Crystal & Symmetry & Case & observed & Method & Remark & Result \\
\hline
GeSe$_{4}$Y$_{2}$ & Fd$\bar{3}$m & - & - & r2SCAN+rVV10 & - & main component V$_{zz}$ of the EFG tensor at Y -0.93 ×10²¹ V/m²; η$_{Q}$(Y) 0.00; main component V$_{zz}$ of the EFG tensor at Ge 0.00 ×10²¹ V/m²; main component V$_{zz}$ of the EFG tensor at Se 14.8 ×10²¹ V/m²; η$_{Q}$(Se) 0.00 \\
Br$_{2}$Cl$_{2}$Cs$_{2}$Pd & Cmmm & - & - & r2SCAN + SOC & - & spin splitting of the valence band 0.00 meV; linear-in-k valence-band spin-splitting parameter 0.00 eV Å; energy separation of the spin-split conduction bands 0.00 meV; spin-splitting coefficient α$_{CB}$ 0.00 eV Å \\
Al$_{2}$MgO$_{6}$Ti & R3 & substitutional Co impurity at the Mg site & - & r2SCAN with HSE06 band edges & - & no. of unpaired electrons for defect charge +3 2; no. of unpaired electrons for defect charge +2 1; no. of unpaired electrons for defect charge +1 0.00; no. of unpaired electrons for defect charge 0 3; no. of unpaired electrons for defect charge -1 2 \\
C$_{3}$N$_{6}$Y$_{2}$ & R$\bar{3}$c & substitutional Si impurity at the N site & - & HSE06 & further charges may be stable & transition level ε(3+/+) measured from the VBM 2.05 eV; transition level ε(3+/+) measured down from the CBM 3.18 eV; transition level ε(+/0) measured from the VBM 2.55 eV; transition level ε(+/0) measured down from the CBM 2.67 eV; transition level ε(0/−) measured from the VBM 3.11 eV; transition level ε(0/−) measured down from the CBM 2.11 eV \\
CdHgSe$_{2}$(102) surface & I$\bar{4}$2d & top layer CdHgSe2, then CdHgSe2, from the bulk band edges & - & HSE06 & - & surface EA 5.33 eV \\
τ7-Al$_{3}$Fe$_{2}$Si$_{3}$ & - & temp. 300 K & - & r²SCAN & - & phonon frequency below which 50% of the heat is carried 55 cm^-1; phonon frequency below which 90% of the heat is carried 181 cm^-1 \\
AgSe$_{2}$Y & P2$_{1}$2$_{1}$2$_{1}$ & Y-on-Ag antisite defect, under the most favorable growth conditions for the defect & - & r2SCAN with HSE06 band edges & - & E$_{form}$ at the VBM (q = +2) -0.10 eV; E$_{form}$ at the VBM (q = 0) 3.40 eV \\
Bi$_{7}$Ni$_{8}$RuY$_{8}$(101) surface & F$\bar{4}$3m & - & - & r²SCAN & - & surface formation energy 1.30 J m-2 \\
Mg31NiO32 & R-3m & - & - & r2SCAN+U & - & maximum local magnetic moment 1.69 μ_B \\
CMoTa(100) surface & C2/m & - & - & r²SCAN & - & surface formation energy 2.82 J m-2 \\
monoclinic NaTi2O2(AsO4) & C2/c, No. 15 & - & - & r2SCAN shifted to the HSE06 gap & - & refractive index extrapolated to infinite wavelength 1.96; optical dielectric constant 3.86; real refractive index (589 nm) 2.02; double refraction at long wavelengths 0.175; birefringence Δn at 589 nm 0.198; ν$_{d}$ 25 \\
GdRuIrSi2 & I-4m2 & - & - & r²SCAN & - & main component V$_{zz}$ of the EFG tensor at Si 1.36 ×10²¹ V/m²; η$_{Q}$(Si) 0.53 \\
AuBaPdSr & Amm2 & - & - & r²SCAN & - & barium 5d density of states at the Fermi energy per eV per barium atom 0.54; strontium 4d density of states at the Fermi energy per eV per strontium atom 0.42; palladium 4d density of states at the Fermi energy per eV per palladium atom 0.082; gold 5d density of states at the Fermi energy per eV per gold atom 0.032 \\
CaMg$_{4}$Zn$_{2}$ & Cmmm & - & - & r²SCAN & - & 450 nm reflectance 77 %; 550 nm reflectance 73 %; 633 nm reflectance 75 %; 650 nm reflectance 77 % \\
C$_{6}$H$_{18}$Cl$_{2}$N$_{2}$O$_{4}$ & P1 & - & - & r2SCAN+rVV10 shifted to the HSE06 gap & - & refractive index extrapolated to infinite wavelength 1.59; optical dielectric constant 2.53; real refractive index (589 nm) 1.61; double refraction at long wavelengths 0.043; birefringence Δn at 589 nm 0.046; ν$_{d}$ 62 \\
Pm-3m FeCo(110) on F-43m GaN(110) & - & - & - & r2SCAN+rVV10 & - & shortest interatomic distance across the interface 1.92 angstrom; interface dipole (ID) 0.478 eV \\
In$_{2}$PtSc & Cmcm & - & - & r²SCAN & - & bulk modulus 109 GPa \\
4H-CSi & P6$_{3}$mc & +1.2% shear, axes [1$\bar{1}$00] and [0001] & unstrained CSi (4H, P63mc): hole mass = 1 m_e (300 K) & GFN1-xTB (tight binding) & - & directional harmonic mean hole mass ⟨1/m$_{h}$*⟩⁻¹ 1.035 m_0; total energy per atom referenced to zero strain 0.584 meV/atom; shear component of the stress tensor 1.367 GPa \\
F$_{6}$MoRbSn & Imma & - & - & r2SCAN+U & - & ΔE$_{hull}$ 74 meV/atom; mass density 4.22 g/cm^3; formation energy with SOC -2.675 eV atom⁻¹ \\
PbSnTe$_{2}$ & R$\bar{3}$m & conduction-band electrons & - & r2SCAN + SOC & The undoped crystal's own electrons and holes change the coefficient by 10 μV/K or more up to 10¹⁸ per cm³ at 300 K, up to 10¹⁹ at 600 K and up to 10²⁰ at 900 K, and the second set's often at heavier doping and lower temperature too. Those values, of which some even have their sign reversed, hang on the gap, and on giving electrons and holes the same relaxation time. r2SCAN usually makes a gap too narrow. HSE06 gives these bands a gap of 0.06 eV & highest power factor normalised by the relaxation time at 300 K 19 ×10¹⁰ W/(m K² s); highest power factor normalised by the relaxation time at 600 K 67 ×10¹⁰ W/(m K² s); highest power factor normalised by the relaxation time at 900 K 130 ×10¹⁰ W/(m K² s) \\
FeGeP$_{6}$ & C2/m & 57Fe nuclear gamma resonance (NGR) spectrum & - & r²SCAN & - & iron isomer shift referenced to α-Fe foil 0.10 mm/s; quadrupole splitting (QS) at the Fe site -0.38 mm/s; main component V$_{zz}$ of the EFG tensor at Fe -2.01 ×10²¹ V/m²; η$_{Q}$(Fe) 0.91 \\
MgPd$_{2}$Pt$_{4}$ & C2/m & - & - & r²SCAN & - & stiffness matrix element C$_{44}$ 79.5 GPa; stiffness matrix element C$_{55}$ 58.2 GPa; stiffness matrix element C$_{66}$ 105 GPa; stiffness matrix element C$_{15}$ -24.5 GPa; stiffness matrix element C$_{25}$ 7.1 GPa; stiffness matrix element C$_{35}$ 29.3 GPa \\
Mg2Y3Zn & P-3m1 & - & - & HSE06 & - & calculated energy gap 0.00 eV \\
CdCu$_{2}$PbSTe$_{3}$ & Cm & fixed Cu$_{2}$CdGeSTe$_{3}$ cell & - & AM05 & - & calculated energy gap 0.00 eV \\